Calculated properties

At the r2SCAN level, Sr2PdAg3Ga4 [P-4m2] shows a bulk modulus of 65 GPa.